With rMS-RPBEl, we obtain for Ti<sub>2</sub>GaC (R3m) a V/N of 13.8 Å³/atom.
Calculations on La<sub>3</sub>Ni<sub>3</sub>Bi (P6<sub>3</sub>/m) with r2SCAN yield a V/N of 24.8 Å³/atom.
Calculations on KCu2InF8 (I422) with r2SCAN yield a V/N of 12.9 Å³/atom.
Calculations on Mg<sub>3</sub>Au<sub>2</sub>Al<sub>5</sub> (C2/m) with r2SCAN yield a V/N of 18.1 Å³/atom.
With HSE06, we obtain for PtAuAgZn (P4mm) a V/N of 16.0 Å³/atom.
With r2SCAN, we obtain for K4RuSn4 (P4/mcc) a V/N of 36.0 Å³/atom.
With PBEsol+U, we obtain for GdCr<sub>2</sub>Ge<sub>2</sub> (I4/mmm) a V/N of 17.1 Å³/atom.
Calculations on NbTe<sub>4</sub>Br (C2/c) with r2SCAN+rVV10 yield a V/N of 30.8 Å³/atom.